compound & symmetry & functional & result & experiment \\
\hline
Cs$_4$BiBr$_3$ & C2/m, No. 12 & r2SCAN+rVV10 & density 4.93 g/cm³; energy above competing phases 38 meV/atom; cohesive energy 2.91 eV/atom & - \\
thorium oxysulfide (ThOS) & P4/nmm, No. 129 & GGA-PBE & density 8.66 g/cm³; energy above competing phases -88 meV/atom; cohesive energy 7.19 eV/atom & density = 8.78 g/cm³ (PbFCl type, X-ray density) \\
MoO2F2 & Fmm2 & r²SCAN & density 4.16 g/cm³; energy above competing phases -26 meV/atom; cohesive energy 5.04 eV/atom & MoO2F2 (phase not stated): density = 3.5 g/cm³ \\
TlTa$_2$Se$_4$ & P$\bar{3}$m1, No. 164 & r²SCAN & density 9.05 g/cm³; cohesive energy 4.86 eV/atom; states at Fermi level 0.48 per eV per atom & - \\